the scandium hafnium nickel antimonide ScHfNi2Sb2 in I-42d was studied in r²SCAN, where its avg. Bader charge (Sc) equals 1.52 e, its avg. Bader charge (Hf) equals 1.58 e, its avg. Bader charge (Ni) equals -0.86 e and its avg. Bader charge (Sb) equals -0.68 e. the Ba-La-In compound Ba3LaIn4 in P4/mmm was studied in r²SCAN, where its avg. Bader charge (Ba) equals 1.12 e, its avg. Bader charge (La) equals 1.22 e and its avg. Bader charge (In) equals -1.15 e. TlPb2SbO6 in C2/c was studied in r²SCAN, where its avg. Bader charge (Tl) equals 1.65 e, its avg. Bader charge (Pb) equals 1.40 e, its avg. Bader charge (Sb) equals 3.02 e and its avg. Bader charge (O) equals -1.25 e. La3Al2Sn2 in Immm was studied in r²SCAN, where its avg. Bader charge (La) equals 1.29 e, its avg. Bader charge (Al) equals 0.03 e and its avg. Bader charge (Sn) equals -1.96 e.